r2SCAN with HSE06 band edges gives a lithium-on-calcium antisite defect (LiCa) in Li4CaB10O16(OH)4 in No. 30 (in the growth that favours it most) (remark: further charges may be stable) a formation energy for E_F in the middle of the band gap of -0.13 eV.

r2SCAN with HSE06 band edges predicts that Ni on Mg's site in spinel Y2MgS4 in Fd-3m (in the growth that favours it most) has a formation energy for E_F in the middle of the band gap of 1.00 eV.

r2SCAN+rVV10 with HSE06 band edges predicts that a tellurium vacancy (VTe) in ordered GeTe0.25Se0.75 in No. 31 (in the growth that favours it most) (remark: further charges may be stable; By its imaginary polar vibration the perfect crystal would distort at 0 K, and these numbers are for the undistorted form) has a formation energy for E_F in the middle of the band gap of 1.26 eV.

r2SCAN with HSE06 band edges gives a substitutional boron impurity at the silicon site (BSi) in Ca3Al2Si3O12 in No. 230 (in the growth that favours it most) (remark: further charges may be stable) a formation energy for E_F in the middle of the band gap of 0.93 eV.